DFT results

B6P4SbAs [C222] | PBEsol | cell volume V (Z = 2): 308.0 Å³
silver germanide Ag$_8$Ge [#139] | PET-OMat-S (machine-learned potential) | cell volume V: 321.2 Å³ | number of atoms in the cell: 18 | volume per atom: 17.85 Å³
PbGe$_4$SiN$_8$ [#82] | PET-OMat-S (machine-learned potential) | cell volume V: 344.0 Å³ | number of atoms in the cell: 28
Fe-Co-Pd-Cu compound FeCoPdCu [#47] | PET-OMat-S (machine-learned potential) | cell volume V: 50.51 Å³ | number of formula units Z: 1
AlB$_4$N$_5$ [#119] | PET-OMAD-S (machine-learned potential) | cell volume V: 133.6 Å³ | number of atoms in the cell: 20
strontium lead niobium oxide SrPbNb$_2$O$_6$ [#123] | PBE | cell volume V: 135.0 Å³ | number of formula units Z: 1
Hf3Co2RhAl3 [P-62m] | r²SCAN | cell volume V: 143.0 Å³ | number of atoms in the cell: 9
Ti2CS [P63/mmc] | PBEsol | cell volume V: 96.72 Å³ | number of atoms in the cell: 8 | volume per atom: 12.09 Å³
dysprosium antimonide Dy$_5$Sb$_2$ [#63] | r2SCAN+rVV10 | cell volume V (28 atoms): 785.7 Å³
LaMnAsBi [#139] | PBEsol | cell volume V (16 atoms): 373.5 Å³
BaBeAsH [P3m1] | PBEsol | cell volume V (4 atoms): 70.95 Å³ | volume per atom: 17.74 Å³
HfVPd6 [Fm-3m] | r²SCAN | cell volume V (32 atoms): 487.7 Å³
Co-Cu-Ni-Al compound CoCu$_4$NiAl$_6$ [#10] | MACE-MPA-0 (machine-learned potential) | cell volume V (Z = 1): 151.3 Å³ | volume per atom: 12.61 Å³
C54 TiSi2 [Fddd] | PBEsol | cell volume V: 331.0 Å³ | number of atoms in the cell: 24 | volume per atom: 13.79 Å³
barium tin oxide BaSn$_2$O$_3$ [#15] | HSE06+D3 | cell volume V (Z = 4): 478.1 Å³
Sr2PtSn6 [P-3m1] | PBEsol | cell volume V: 235.2 Å³ | number of formula units Z: 1